Computed values

Formula, Theory, Unit-cell volume (Z = 1) [Å³], Volume per atom [Å³]
B2 AgCd, PET-OMAD-S (machine-learned potential), 36.21, 18.10